Calculated properties

CaSc2S4 in Pnma was studied in r2SCAN meta-GGA, where its unit-cell volume equals 581.6 Å³ and its number of formula units Z equals 4.

Within PET-MAD-S 1.6 (machine-learned potential), SnSiGe2O8 in P2/m, No. 10 is found to have a unit-cell volume of 115.1 Å³ and a number of atoms in the cell of 12.

RhAl in P63/mmc was studied in r2SCAN meta-GGA, where its unit-cell volume (Z = 2) equals 55.54 Å³.

Within optB88-vdW, In2AlAs3 in I-4m2 is found to have a unit-cell volume (12 atoms) of 326.6 Å³.

indium bismuthide (InBi) in Pmmn, No. 59 was studied in GGA-PBEsol, where its unit-cell volume equals 116.0 Å³ and its number of atoms in the cell equals 4.

Within SOGGA, La3CuGa2 in P4/mmm, No. 123 is found to have a unit-cell volume (Z = 1) of 146.0 Å³ and a volume per atom of 24.33 Å³.

Within r2SCAN+rVV10, Hf2CS MAX phase in P63/mmc, No. 194 is found to have a unit-cell volume (Z = 2) of 117.8 Å³ and a volume per atom of 14.73 Å³.

Within r2SCAN meta-GGA, Ca3YPt4 in Pm, No. 6 is found to have a unit-cell volume (8 atoms) of 180.7 Å³.

YFeAl2 in Cmcm, No. 63 was studied in r2SCAN meta-GGA, where its unit-cell volume (16 atoms) equals 295.0 Å³ and its volume per atom equals 18.44 Å³.

Within r2SCAN+rVV10, SrGeSe2 in P21/c, No. 14 is found to have a unit-cell volume of 439.4 Å³ and a number of atoms in the cell of 16.

Zr4PdPt3In8 in I4/mmm, No. 139 was studied in GGA-PBEsol, where its unit-cell volume equals 617.6 Å³ and its number of atoms in the cell equals 32.

inverse Heusler Mn2RuSn in F-43m was studied in r2SCAN meta-GGA, where its unit-cell volume (16 atoms) equals 251.3 Å³.

Within PET-OMAD-S (machine-learned potential), ZrTa3Si4 in Pm, No. 6 is found to have a unit-cell volume of 124.2 Å³ and a number of formula units Z of 1.

Within r2SCAN meta-GGA, W3Pd2Si4 in C2/m, No. 12 is found to have a unit-cell volume of 256.7 Å³ and a number of atoms in the cell of 18.

lithium hexafluorogallate (Li3GaF6) in R3, No. 146 was studied in GGA-PBEsol, where its unit-cell volume (hexagonal axes) equals 293.1 Å³ and its number of atoms in the cell equals 30.

Within r2SCAN+rVV10, Mg3Cd(O2)F6 in R-3, No. 148 is found to have a unit-cell volume (hexagonal axes) of 381.6 Å³ and a number of formula units Z of 3.

Within r2SCAN+rVV10, Ba2NiSb2 in Ibam, No. 72 is found to have a unit-cell volume (Z = 4) of 670.4 Å³ and a volume per atom of 33.52 Å³.

Within r2SCAN+rVV10, Y4SiTe3 in Cmmm, No. 65 is found to have a unit-cell volume of 450.2 Å³, a number of formula units Z of 2 and a volume per atom of 28.14 Å³.

Zn2TiWO6 in R3 was studied in r2SCAN+U, where its unit-cell volume (hexagonal axes) equals 320.7 Å³ and its number of atoms in the cell equals 30.

Within r2SCAN meta-GGA, IrSbTe in P213, No. 198 is found to have a unit-cell volume of 267.8 Å³, a number of atoms in the cell of 12 and a volume per atom of 22.32 Å³.

CaZn2AsP in P3m1, No. 156 was studied in r2SCAN meta-GGA, where its unit-cell volume (Z = 1) equals 99.50 Å³.

CdZn5S4Se2 in P3m1, No. 156 was studied in r2SCAN meta-GGA, where its unit-cell volume equals 258.2 Å³ and its number of atoms in the cell equals 12.

Zr2ZnN in C2/m, No. 12 was studied in GGA-PBEsol, where its unit-cell volume equals 125.7 Å³, its number of formula units Z equals 2 and its volume per atom equals 15.71 Å³.

AgAu3 in P-3m1, No. 164 was studied in AM05, where its unit-cell volume (4 atoms) equals 67.60 Å³.

YAuTe2 in Cm, No. 8 was studied in r2SCAN+rVV10, where its unit-cell volume equals 477.6 Å³ and its number of formula units Z equals 4.

nickel (Ni) in R-3m, No. 166 was studied in EAM (force field), where its unit-cell volume (hexagonal axes, 9 atoms) equals 98.04 Å³.

trigonal tellurium was studied in GGA-PBEsol, where its unit-cell volume (3 atoms) equals 95.13 Å³.

Within r2SCAN meta-GGA, Ba2ZrPoO6 in Fm-3m is found to have a unit-cell volume of 641.2 Å³ and a number of formula units Z of 4.

Zr3MoRh2 in P-3m1, No. 164 was studied in r2SCAN meta-GGA, where its unit-cell volume (12 atoms) equals 213.6 Å³ and its volume per atom equals 17.80 Å³.

Within GGA-PBEsol, TiHf2O6 in C222 is found to have a unit-cell volume of 409.4 Å³ and a number of formula units Z of 2.

Within GGA-PBEsol, Y3Ga8 in Immm, No. 71 is found to have a unit-cell volume of 426.3 Å³ and a number of formula units Z of 2.

Within r2SCAN+rVV10, K2HfSe3 in C2/m is found to have a unit-cell volume of 666.5 Å³ and a number of formula units Z of 4.